First-principles data

[HSE] rhombohedral Nb3N2 (R-3c, No. 167): computed band gap Eg = 0.00 eV
[MACE-MPA-0 (machine-learned potential)] tetragonal CaOsPtSi2 (I-4m2, No. 119): lowest Γ-point phonon frequency excluding acoustic modes (imaginary reported as negative) = 110.3 1/cm
[r²SCAN] tetragonal CoZn (P4/mmm, No. 123): volume = 12.1 Å3/atom
[TM] monoclinic NiCu5 (P2/m, No. 10): density of electronic states g(E) within roughly 0.2 eV on either side of the Fermi level = 0.424 states/eV per atom
[r²SCAN] tetragonal CoRu4Ir4 (I4/mmm, No. 139) (remark: metallic, and in good metals electrons carry most of the heat): B/G = 1.55, longitudinal sound velocity = 6.03 km/s, S-wave velocity VS = 3.55 km/s, average sound velocity = 3.94 km/s, ΘD = 492 K, amorphous limit of the lattice thermal conductivity = 1.3 W m⁻¹ K⁻¹
[PBEsol+DMFT] A15 Ti3Au: computed band gap Eg = 0.00 eV [experiment: band gap = 0 eV (A15, a metal, no gap)]
[OFR2] orthorhombic Ti3NbMn4 (Pmmm, No. 47), point defect W_Ti (14-fold site), 1 in 12 (remark: doubtful: it includes the strain energy of another functional's geometry): substitution energy E_sub = -0.12 eV
[HSE] CuAu-I ordered In0.5Ga0.5As (P-4m2, No. 115), H_i–Zn_Ga, an ordered alloy: pairing energy for (Zn_Ga–H_i)^× formed from Zn_Ga′ + H_i^• (positive = bound) = 0.68 eV
[r²SCAN] tetragonal Hf5Zr2Co2Pd (P4/mbm, No. 127): unscreened plasma energy of the conduction electrons = 2.68 eV, smallest principal Drude plasma energy ħω_p = 2.02 eV, lowest-energy plasmon = 13.42 eV, solar absorptivity of the opaque material = 42 %, daylight transmittance of a 10 nm film = 21 %, energy width ΔE of the hyperbolic window = 0.00 eV
[r2SCAN, from the optical spectrum] Y2Fe2Si2B (C2/m): intraband plasma frequency = 2.26 eV
[r2SCAN, with independent particles] orthorhombic HgGe5Si2SbAs (Imm2, No. 44): extinction coefficient k of the film at 365 nm = 2.31, n_film(365 nm) = 3.97
[r2SCAN+rVV10] hexagonal SrIn2P2(0001) covered by bcc W(110): smallest cross-interface atomic separation = 2.74 Å, interface dipole = 0.38 eV
[r²SCAN] Ta3PdN (Cmcm): average Bader volume of Ta = 14.6 Å³, average Bader volume of Pd = 19.4 Å³, average Bader volume of N = 9.8 Å³
[HSE] monoclinic Cu2ZrTe2Se (C2/m, No. 12), (20-1)-oriented surface, Se-terminated, with Te beneath, from the bulk band edges: surface electron affinity = 4.16 eV
[r2SCAN+rVV10] monoclinic PtSnS4 (C2/m, No. 12), at 300 K: median group velocity of heat-carrying phonons along the direction of lowest thermal conductivity = 1.4 km/s, median lifetime of the phonons responsible for heat conduction along the hardest heat-flow direction = 100 ps
[PET-OMat-S (machine-learned potential)] Cs3RbMg4P4 (I4mm): bulk elastic modulus = 22 GPa
[MACE-MPA-0 (machine-learned potential)] rhombohedral Ca2TaSnO6 (R3, No. 146): Hill-averaged shear modulus GH = 40.33 GPa, isotropic Young's modulus in the Voigt–Reuss–Hill (VRH) scheme = 106.0 GPa, C11 = 190.4 GPa, C12 = 88.87 GPa, C13 = 58.08 GPa, C33 = 111.8 GPa
[r²SCAN] trigonal MgTiTeO6 (P-31c, No. 163): stiffness matrix element C11 = 290 GPa, stiffness matrix element C12 = 133 GPa, stiffness matrix element C13 = 60.8 GPa, stiffness matrix element C33 = 162 GPa, stiffness matrix element C44 = 54.3 GPa, stiffness matrix element C15 = -5.6 GPa
[TASK] KLiHgTe2 (I-4m2): electron effective mass m* = 0.19 m0
[HSE] LaAlSi (P-6m2): density of electronic states g(E) within roughly 0.2 eV on either side of the Fermi level = 0.167 states/eV per atom
[GGA-PBEsol] CrB-type YSi (Cmcm, No. 63), (001)-oriented surface, 5.7 Å film: WF = 3.22 eV
[r²SCAN] tetragonal Pt5InP (P4/mmm, No. 123): ωp,mid/ωp,max (principal values) = 0.83, solar absorptance αs (flat surface) = 41 %, luminous transmittance in daylight (10 nm film) = 16 %, −Re(ε)/Im(ε) at a wavelength of 633 nm = 0.00, R(633 nm) = 58 %, reflectance contrast between polarisations at 633 nm = 1 points
[r2SCAN + spin-orbit coupling] orthorhombic Ba2Ge5N8 (Pmn21, No. 31), conduction electrons: highest power factor normalised by the relaxation time at 900 K with a Seebeck coefficient of magnitude no less than 100 microvolts per K = 11 ×10¹⁰ W/(m K² s)
[r2SCAN+rVV10] monoclinic TeSe5 (C2, No. 5) (remark: without LO-TO splitting): highest phonon wavenumber at q = 0 (without LO–TO splitting) = 230 1/cm